Computed values

At the DFT-r2SCAN level, K2Mg5In3 [I4/mmm] shows a magnetic moment of 0.00 μB per formula unit.